Computed values

When chalcopyrite CuInSe2 is calculated with LDA, the unit cell volume is 378.2 Å³ and the number of atoms in the cell is 16.
We ran r2SCAN+rVV10 on Ca2Ag2US6 (space group C2/m, no. 12) and found that its unit cell volume is 520.7 Å³ and its number of formula units Z is 2.
When LaIr3Si2 (space group P6/mmm, no. 191) is calculated with revTPSS, the unit cell volume (Z = 1) is 99.43 Å³.
We ran r2SCAN+rVV10 on TaAlSi38C40 (space group Pmm2, no. 25) and found that its unit cell volume (80 atoms) is 835.2 Å³.
We ran PBEsol on MnNi3 (space group R-3m, no. 166) and found that its unit cell volume (hexagonal axes) is 386.9 Å³ and its number of atoms in the cell is 36.
When Ca4LaYN4 (space group P2/m, no. 10) is calculated with r2SCAN, the unit cell volume (Z = 1) is 211.6 Å³.
We ran SOGGA on CuAg3Al3 (space group R3, no. 146) and found that its unit cell volume (hexagonal axes) is 317.7 Å³, its number of formula units Z is 3 and its volume per atom is 15.13 Å³.
We ran SevenNet-l3i5 (machine-learned potential) on Ba2CdBi2 (space group Cmc21, no. 36) and found that its unit cell volume (Z = 4) is 845.3 Å³.
We ran PBE on NbPS (space group Immm, no. 71) and found that its unit cell volume (Z = 4) is 195.8 Å³ and its volume per atom is 16.32 Å³.
When SrCu2GeSe4 (space group Ama2) is calculated with HSEsol, the unit cell volume is 741.8 Å³ and the number of atoms in the cell is 32.
When LiAg3Cl4 (space group Pm-3m, no. 221) is calculated with MACE-MPA-0+D3(BJ) (machine-learned potential), the unit cell volume is 163.5 Å³ and the number of atoms in the cell is 8.
When rutile TiO2 is calculated with PBEsol, the unit cell volume is 62.26 Å³ and the number of atoms in the cell is 6.
When Ti3V2C5 (space group C2/m, no. 12) is calculated with GFN1-xTB (tight binding), the unit cell volume is 182.5 Å³ and the number of atoms in the cell is 20.
We ran PBEsol on Mo3Co (space group Pm-3n, no. 223) and found that its unit cell volume is 112.7 Å³ and its number of formula units Z is 2.
When CsMoO3 (space group Pm-3m, no. 221) is calculated with PBE, the unit cell volume (5 atoms) is 67.97 Å³.
When SrSiN2 (space group I-42d, no. 122) is calculated with MS0, the unit cell volume is 211.1 Å³ and the number of atoms in the cell is 16.
We ran PBEsol on Sn5C3Ge2 (space group P3m1) and found that its unit cell volume (Z = 1) is 204.0 Å³ and its volume per atom is 20.40 Å³.
When Bi2InSbS6 (space group R3m, no. 160) is calculated with LDA, the unit cell volume (hexagonal axes, Z = 3) is 702.0 Å³ and the volume per atom is 23.40 Å³.
We ran optB88-vdW on Pt (space group Fm-3m, no. 225) and found that its unit cell volume is 63.02 Å³, its number of atoms in the cell is 4 and its volume per atom is 15.76 Å³.
We ran r2SCAN on BaSrAlTaO6 (space group P4/nmm) and found that its unit cell volume is 244.8 Å³ and its number of formula units Z is 2.
When Cr2SeS2 (space group P-1, no. 2) is calculated with r2SCAN, the unit cell volume (Z = 2) is 181.8 Å³.
We ran PBE on Li2VNbS6 (space group R3, no. 146) and found that its unit cell volume (hexagonal axes) is 562.9 Å³ and its number of atoms in the cell is 30.
We ran r2SCAN+rVV10 on Mn4Co8SnPb3 (space group Pm-3m, no. 221) and found that its unit cell volume is 217.9 Å³ and its number of formula units Z is 1.
When Ag2IBr (space group Amm2, no. 38) is calculated with PET-MAD-S 1.6 (machine-learned potential), the unit cell volume is 224.2 Å³, the number of atoms in the cell is 8 and the volume per atom is 28.03 Å³.
When TaNbO5 (space group Pmn21, no. 31) is calculated with PET-MAD-S 1.6 (machine-learned potential), the unit cell volume is 194.5 Å³ and the number of atoms in the cell is 14.
When TiMo3 (space group Cmmm, no. 65) is calculated with PBE, the unit cell volume is 127.1 Å³, the number of atoms in the cell is 8 and the volume per atom is 15.88 Å³.
When LiInS2 (space group Pna21) is calculated with HSE06+D3, the unit cell volume is 345.8 Å³ and the number of atoms in the cell is 16.
When BaSrPt2Ge6 (space group Amm2) is calculated with HSE06, the unit cell volume is 420.5 Å³ and the number of atoms in the cell is 20.
We ran HSEsol+SOC on LuRu (space group Pm-3m, no. 221) and found that its unit cell volume is 35.51 Å³, its number of atoms in the cell is 2 and its volume per atom is 17.75 Å³.
We ran HSE06+D3 on LaFe4Sb12 (space group Im-3, no. 204) and found that its unit cell volume is 736.8 Å³, its number of formula units Z is 2 and its volume per atom is 21.67 Å³.
When Ru12Zn2P7 (space group P-6, no. 174) is calculated with r2SCAN, the unit cell volume is 286.7 Å³ and the number of atoms in the cell is 21.
We ran PET-OMat-S (machine-learned potential) on β-SrCN2 (space group R-3m) and found that its unit cell volume (hexagonal axes) is 212.1 Å³ and its number of atoms in the cell is 12.